Calculated properties

DFT-r2SCAN predicts that K2(N3)Br in P4/mbm has an average QTAIM charge of K of 0.85 e, an average QTAIM charge of N of -0.29 e and an average QTAIM charge of Br of -0.84 e.
DFT-r2SCAN gives NiAs-type FeN an average QTAIM charge of Fe of 1.38 e and an average QTAIM charge of N of -1.38 e.
DFT-r2SCAN gives BaPt2 in P6/mmm an average QTAIM charge of Ba of 1.38 e and an average QTAIM charge of Pt of -0.69 e.
DFT-r2SCAN gives K2Lu(CO3)(PO4) in P21/m an average QTAIM charge of K of 0.88 e, an average QTAIM charge of Lu of 2.27 e, an average QTAIM charge of C of 2.35 e, an average QTAIM charge of P of 3.87 e and an average QTAIM charge of O of -1.47 e.
DFT-r2SCAN gives Mg4ZnGa5 in P4/mmm an average QTAIM charge of Mg of 1.55 e, an average QTAIM charge of Zn of -0.15 e and an average QTAIM charge of Ga of -1.21 e.
DFT-r2SCAN gives CsPaIrO6 in Imma an average QTAIM charge of Cs of 0.91 e, an average QTAIM charge of Pa of 2.99 e, an average QTAIM charge of Ir of 2.39 e and an average QTAIM charge of O of -1.05 e.
r2SCAN+U gives ludwigite (Mg2FeO2(BO3)) an average QTAIM charge of Mg of 1.76 e, an average QTAIM charge of Fe of 1.92 e, an average QTAIM charge of B of 2.41 e and an average QTAIM charge of O of -1.57 e.
r2SCAN+U gives MgInPuCl6 in P-31c an average QTAIM charge of Mg of 1.74 e, an average QTAIM charge of In of 0.85 e, an average QTAIM charge of Pu of 2.07 e and an average QTAIM charge of Cl of -0.78 e.
DFT-r2SCAN gives Mg5Rh2AgIn2 in P4/mbm an average QTAIM charge of Mg of 1.47 e, an average QTAIM charge of Rh of -2.40 e, an average QTAIM charge of Ag of -1.77 e and an average QTAIM charge of In of -0.40 e.
DFT-r2SCAN predicts that Ca4ZnGa in P4/mmm has an average QTAIM charge of Ca of 1.15 e, an average QTAIM charge of Zn of -2.45 e and an average QTAIM charge of Ga of -2.14 e.
r2SCAN+rVV10 gives AsS2 in P21 an average QTAIM charge of As of 0.88 e and an average QTAIM charge of S of -0.44 e.
DFT-r2SCAN predicts that Ti4ZnC2Bi in P-6m2 has an average QTAIM charge of Ti of 1.48 e, an average QTAIM charge of Zn of -0.89 e, an average QTAIM charge of C of -2.14 e and an average QTAIM charge of Bi of -0.77 e.